Simulation summary

RuCoPtNi (Pmmm) was studied in MACE-MPA-0 (machine-learned potential), where its cell volume (4 atoms) equals 51.97 Å³.
Ca<sub>3</sub>CuAl<sub>3</sub>Si<sub>2</sub> (P-62m) was studied in r²SCAN, where its cell volume (Z = 1) equals 178.7 Å³.
HfTaAg (P4/nmm) was studied in GGA-PBEsol, where its cell volume equals 110.1 Å³, its number of atoms in the cell equals 6 and its volume per atom equals 18.35 Å³.
BaTiO (P-1) was studied in r²SCAN, where its cell volume equals 632.2 Å³ and its number of formula units Z equals 8.